DFT results

Co₅Si (cobalt silicide) [Cmmm, #65]
functional: r2SCAN meta-GGA
silicon electric field gradient (Vzz): 1.51 ×10²¹ V/m²
ηQ(Si): 0.21

Sr-La-Y compound SrLa₁₄Y [P4/mmm, #123]
functional: r2SCAN meta-GGA
strontium electric field gradient (Vzz): -0.67 ×10²¹ V/m²
ηQ(Sr): 0.00
Sr quadrupolar coupling constant CQ (absolute value): 4.94 MHz
highest-frequency Sr NQR line: 0.823 MHz
yttrium electric field gradient (Vzz): -0.90 ×10²¹ V/m²
ηQ(Y): 0.00

Ca-Ni-Ga compound CaNi₂Ga [R3̄m, #166]
functional: r2SCAN meta-GGA
calcium electric field gradient (Vzz): -4.36 ×10²¹ V/m²
ηQ(Ca): 0.00
Ca quadrupolar coupling constant CQ (absolute value): 4.30 MHz
highest-frequency Ca NQR line: 0.922 MHz
nickel electric field gradient (Vzz): 3.60 ×10²¹ V/m²
ηQ(Ni): 0.00

Y4MgSe5 [I4/m]
functional: r2SCAN meta-GGA
yttrium electric field gradient (Vzz): 1.17 ×10²¹ V/m²
ηQ(Y): 0.08
magnesium electric field gradient (Vzz): 0.59 ×10²¹ V/m²
ηQ(Mg): 0.00
Mg quadrupolar coupling constant CQ (absolute value): 2.84 MHz
highest-frequency Mg NQR line: 0.851 MHz

Ba4CeTh3As8 [R-3m]
functional: r²SCAN+rVV10
thorium electric field gradient (Vzz): 7.78 ×10²¹ V/m²
ηQ(Th): 0.06
Th quadrupolar coupling constant CQ (absolute value): 585 MHz
highest-frequency Th NQR line: 175 MHz

La-Ru-In compound La₅Ru₂In [I4/mcm, #140]
functional: r2SCAN meta-GGA
ruthenium electric field gradient (Vzz): -2.18 ×10²¹ V/m²
ηQ(Ru): 0.89
Ru quadrupolar coupling constant CQ (absolute value): 24.3 MHz
highest-frequency Ru NQR line: 6.54 MHz
indium electric field gradient (Vzz): -6.73 ×10²¹ V/m²
ηQ(In): 0.00

Sr-Mg-Au-Ga compound SrMgAuGa₂ [Imm2, #44]
functional: r2SCAN meta-GGA
strontium electric field gradient (Vzz): 4.42 ×10²¹ V/m²
ηQ(Sr): 0.12
Sr quadrupolar coupling constant CQ (absolute value): 32.6 MHz
highest-frequency Sr NQR line: 5.42 MHz
magnesium electric field gradient (Vzz): -0.40 ×10²¹ V/m²
ηQ(Mg): 0.34

Mn-Au-Al compound MnAu₄Al [C2/m, #12]
functional: r2SCAN meta-GGA
manganese electric field gradient (Vzz): 0.92 ×10²¹ V/m²
ηQ(Mn): 0.16
Mn quadrupolar coupling constant CQ (absolute value): 7.31 MHz
highest-frequency Mn NQR line: 2.18 MHz
aluminum electric field gradient (Vzz): -0.61 ×10²¹ V/m²
ηQ(Al): 0.26

Rh4IrCu [C2/m]
functional: r2SCAN meta-GGA
copper electric field gradient (Vzz): -0.53 ×10²¹ V/m²
ηQ(Cu): 0.24
Cu quadrupolar coupling constant CQ (absolute value): 2.84 MHz
highest-frequency Cu NQR line: 1.43 MHz

Pd₈AuTe₂ (palladium gold telluride) [C2/m, #12]
functional: r2SCAN meta-GGA
tellurium electric field gradient (Vzz): 6.98 ×10²¹ V/m²
ηQ(Te): 1

Ba-Ni-Al compound Ba₃Ni₇Al₂ [R3̄m, #166]
functional: r2SCAN meta-GGA
aluminum electric field gradient (Vzz): -1.19 ×10²¹ V/m²
ηQ(Al): 0.00
Al quadrupolar coupling constant CQ (absolute value): 4.22 MHz
highest-frequency Al NQR line: 1.27 MHz

Sr₃InP₃ (strontium indium phosphide) [Pnma, #62]
functional: r²SCAN+rVV10
indium electric field gradient (Vzz): -3.26 ×10²¹ V/m²
ηQ(In): 0.59
In quadrupolar coupling constant CQ (absolute value): 60.9 MHz
highest-frequency In NQR line: 9.87 MHz

ScPd4Ga2Al [R-3m]
functional: r2SCAN meta-GGA
scandium electric field gradient (Vzz): -0.53 ×10²¹ V/m²
ηQ(Sc): 0.00
Sc quadrupolar coupling constant CQ (absolute value): 2.80 MHz
highest-frequency Sc NQR line: 0.600 MHz
gallium electric field gradient (Vzz): 2.06 ×10²¹ V/m²
ηQ(Ga): 0.00

ThCoBN [P4/nmm, #129]
functional: r2SCAN meta-GGA
thorium electric field gradient (Vzz): -9.51 ×10²¹ V/m²
ηQ(Th): 0.00
Th quadrupolar coupling constant CQ (absolute value): 715 MHz
highest-frequency Th NQR line: 215 MHz
cobalt electric field gradient (Vzz): 0.35 ×10²¹ V/m²
ηQ(Co): 0.00

Sr₁₀TiRu₄O₂₀ (strontium titanium ruthenium oxide) [I4/mmm, #139]
functional: r2SCAN meta-GGA
titanium electric field gradient (Vzz): -0.40 ×10²¹ V/m²
ηQ(Ti): 0.00
Ti quadrupolar coupling constant CQ (absolute value): 2.39 MHz
highest-frequency Ti NQR line: 0.513 MHz

Ag₂GeSbS₄ [Pmn2₁, #31]
functional: r2SCAN meta-GGA
antimony electric field gradient (Vzz): -43.2 ×10²¹ V/m²
ηQ(Sb): 0.43
Sb quadrupolar coupling constant CQ (absolute value): 568 MHz
highest-frequency Sb NQR line: 165 MHz